Simulation summary

Ia-3 In2O3(100) on Pm-3m RbCaF3(100) by r2SCAN+rVV10 -> work of separation 0.82 J/m², shortest film–substrate distance 2.13 Å, interface dipole 2.45 eV
In2Se3 [Cc] by AMSET without the carriers' screening of phonons (r2SCAN's bands fitted to HSE06's, with spin-orbit coupling) -> AMSET hole drift mobility at T = 600 K 6 cm² V⁻¹ s⁻¹, AMSET-calculated p-type power factor maximized over carrier concentration at 600 K 3.3 μW/(cm K²), thermoelectric power from AMSET for 10¹⁹ holes/cm³ at 600 K 390 μV/K, p-type zT_max at 600 K for an assumed κ$_{lat}$ 0.18, AMSET hole mobility along the second-best axis at 600 K 3 cm² V⁻¹ s⁻¹, Fröhlich scattering rate for holes in the pristine material at 600 K 275.3 per ps
BaSr$_5$Bi$_4$ [C2/m] by r2SCAN+rVV10 (remark: metallic, and in good metals electrons carry most of the heat) -> bulk-to-shear modulus ratio 1.98, longitudinal acoustic velocity 2.83 km/s, transverse speed of sound 1.55 km/s, average sound velocity 1.73 km/s, Θ$_D$ 149 K, lower limit of lattice thermal conductivity 0.28 W/(m K)
Cu3Ag [C2/m] by DFT-r2SCAN -> real permittivity ε′ at 633 nm -11, Im(ε) at 633 nm 6.1